{"compound": "PbTcO4Br", "space_group": "#12", "method": "r²SCAN+rVV10", "E_f [eV per atom]": -1.41}
{"compound": "PaRu3H", "space_group": "Pm-3m", "method": "DFT (r2SCAN)", "R(450 nm) [%]": 45, "R(550 nm) [%]": 56, "R(633 nm) [%]": 57, "R(650 nm) [%]": 58}
{"compound": "ordered ZnSe0.5Te0.5", "space_group": "#156", "method": "PET-MAD-S 1.6 (machine-learned potential)", "lowest zone-center optical phonon frequency (negative if imaginary) [cm^-1]": 29.88, "lattice thermal conductivity at 300 K, averaged over x, y and z [W/m-K]": 10.65, "κ_L perpendicular to c at 300 K [W/m-K]": 11.59, "c-axis κ_lat at 300 K [W/m-K]": 8.756, "mean κ_lat of the monoisotopic crystal at T = 300 K [W/m-K]": 11.11}
{"compound": "AgBi(IO3)4", "space_group": "Cc", "method": "r²SCAN+rVV10", "shortest I–O distance [angstrom]": 1.81, "shortest Ag–O distance [angstrom]": 2.32, "shortest Bi–O distance [angstrom]": 2.33}
{"compound": "Ni9CuGa2", "space_group": "#123", "method": "DFT (r2SCAN)", "electric field gradient (EFG) V_zz at copper nuclei [×10²¹ V/m²]": -0.20, "EFG asymmetry (Cu)": 0.00, "modulus of the copper nuclear quadrupole coupling e²Qq/h [MHz]": 1.06, "position of the highest-frequency peak in the copper NQR spectrum [MHz]": 0.530, "electric field gradient (EFG) V_zz at gallium nuclei [×10²¹ V/m²]": -0.36, "EFG asymmetry (Ga)": 0.00}
{"compound": "UCm3O7", "space_group": "#63", "method": "r²SCAN+U", "mean atoms-in-molecules (AIM) charge on U [e]": 2.78, "average Bader charge of Cm [e]": 2.13, "mean atoms-in-molecules (AIM) charge on O [e]": -1.31}
{"compound": "ScRh6As4", "space_group": "#187", "system": "neutral As-site vacancy (9-fold site), 33-atom cell", "method": "DFT (r2SCAN)", "remark": "doubtful: the average over energy may be far from the value at the Fermi level itself, and can even change the other way", "density of states within about 0.4 eV of the Fermi energy [states/eV per atom]": 0.505}
{"compound": "NaPbBi", "space_group": "#36", "method": "r²SCAN+rVV10", "unscreened plasma energy of the conduction electrons [eV]": 3.02, "smallest principal Drude plasma energy ħω_p [eV]": 2.01, "lowest plasmon energy ħω_pl [eV]": 11.70, "fraction of incident sunlight absorbed by an opaque specimen [%]": 46, "VLT (10 nm film) [%]": 16, "spectral width of the indefinite-permittivity range [eV]": 0.10}